Simulation summary

| crystal | space group | theory | remark | result |
|---|---|---|---|---|
| SrCd$_{4}$S$_{5}$ | R$\bar{3}$m, rhombohedral | DFT-PBEsol | - | unit cell volume (hexagonal axes, Z = 3) 629.1 Å³ |
| Ti$_{2}$NbSn | Fm$\bar{3}$m, cubic | DFT-r2SCAN | - | unit cell volume 285.3 Å³; number of formula units Z 4 |
| VMo$_{2}$N$_{3}$ | P$\bar{3}$m1, trigonal | DFT-PBE | - | volume of the unit cell 116.2 Å³; number of atoms in the cell 12; volume per atom 9.682 Å³ |
| PbTe$_{2}$ | Pa$\bar{3}$, cubic | DFT-r2SCAN | - | unit cell volume (Z = 4) 464.5 Å³; volume per atom 38.71 Å³ |
| Ba$_{2}$Cu$_{2}$AsSbF$_{2}$ | P4mm, tetragonal | DFT-PBEsol | - | unit cell volume (Z = 1) 168.7 Å³ |
| Sr$_{3}$Rh$_{7}$Cu$_{2}$ | R$\bar{3}$m, rhombohedral | DFT-PBEsol | - | unit cell volume (hexagonal axes, Z = 3) 624.3 Å³ |
| CoRhSi | P4/nmm | DFT-r2SCAN | - | unit cell volume (6 atoms) 73.80 Å³ |
| MgBH$_{5}$ | C2/c, monoclinic | DFT-PBEsol | - | conventional cell volume 234.5 Å³; number of formula units Z 4; volume per atom 8.375 Å³ |
| LiSc(BH4)4 | Ccc2 | DFT-r2SCAN | - | conventional cell volume 829.0 Å³; number of atoms in the cell 88 |
| Y3SnC | Pm-3m | DFT-PBEsol | - | unit cell volume (5 atoms) 112.8 Å³; volume per atom 22.56 Å³ |
| Mg$_{3}$PN$_{3}$ | P6$_{3}$/mmc, hexagonal | DFT-PBEsol | - | unit cell volume (Z = 2) 182.3 Å³ |
| lanthanum cobaltate | Pnma, orthorhombic | MACE-MPA-0 (machine-learned potential) | - | unit-cell volume (Z = 4) 240.9 Å³; volume per atom 12.05 Å³ |
| MgMnH$_{3}$ | Pm$\bar{3}$m, cubic | DFT-r2SCAN | - | volume of the conventional unit cell (Z = 1) 35.75 Å³; volume per atom 7.150 Å³ |
| Zr3TiO8 | I-42m | DFT-r2SCAN | - | unit cell volume 265.9 Å³; number of atoms in the cell 24 |
| LaGaSi | Pmmm, orthorhombic | optPBE-vdW | - | cell volume (6 atoms) 137.1 Å³; volume per atom 22.85 Å³ |
| Sn$_{5}$SbTe$_{4}$ | R$\bar{3}$m, rhombohedral | r2SCAN+rVV10 | - | unit cell volume (hexagonal axes, 30 atoms) 922.5 Å³ |
| Sr$_{2}$AgZn$_{4}$Sn$_{3}$ | P$\bar{4}$m2, tetragonal | DFT-r2SCAN | - | volume of the conventional unit cell 232.3 Å³; number of atoms in the cell 10 |
| CuSn3O4 | I4mm | rev-vdW-DF2 | - | conventional cell volume (16 atoms) 278.9 Å³ |
| VCo2Sn3 | Cmmm | DFT-r2SCAN | - | volume of the conventional unit cell (Z = 2) 225.4 Å³ |
| tetragonal YbSb2O4I | P4/mmm | optPBE-vdW | - | cell volume V (Z = 1) 141.2 Å³; volume per atom 17.65 Å³ |
| sodium hexathiohypodiphosphate | C2/m, monoclinic | DFT-HSE06 | - | conventional cell volume (Z = 2) 555.6 Å³ |
| ordered Zr$_{0.5}$Ti$_{0.5}$O$_{2}$ | Pnc2, orthorhombic | DFT-PBE | - | cell volume (12 atoms) 139.9 Å³ |
| A15 Cr$_{3}$Ir | - | BLYP | - | volume of the conventional unit cell (8 atoms) 106.6 Å³ |
| WRu$_{2}$Be | Fm$\bar{3}$m, cubic | DFT-r2SCAN | - | conventional cell volume (16 atoms) 210.1 Å³ |
| TiTaO$_{4}$ | I$\bar{4}$m2, tetragonal | SevenNet-l3i5 (machine-learned potential) | - | unit-cell volume 151.6 Å³; number of atoms in the cell 12 |
| Hg$_{2}$Sb$_{3}$I | C2/c, monoclinic | r2SCAN+rVV10 | - | unit cell volume 780.5 Å³; number of atoms in the cell 24; volume per atom 32.52 Å³ |
| Li$_{2}$MgSnTe$_{4}$ | I$\bar{4}$, tetragonal | r2SCAN+rVV10 | - | unit cell volume 519.0 Å³; number of formula units Z 2 |
| CrCu$_{2}$Pd | Fm$\bar{3}$m, cubic | DFT-PBEsol | not the ground state | volume of the conventional unit cell 208.3 Å³; number of formula units Z 4 |
| ThCd$_{2}$Sn | P4/mmm, tetragonal | DFT-r2SCAN | - | unit cell volume (4 atoms) 103.6 Å³ |
| rhombohedral Zn2Sn2SSeTe2 | R3m, no. 160 | DFT-PBEsol | - | unit-cell volume (hexagonal axes) 566.6 Å³; number of formula units Z 3; volume per atom 23.61 Å³ |
| TiNi4 | I4/m | r2SCAN-L | - | cell volume V 114.8 Å³; number of atoms in the cell 10; volume per atom 11.48 Å³ |
| covellite copper(II) sulphide | - | MACE-MPA-0 (a learned potential that was trained on PBE), at its own relaxed structure and not DFT's | - | conventional cell volume 205.6 Å³; number of formula units Z 6 |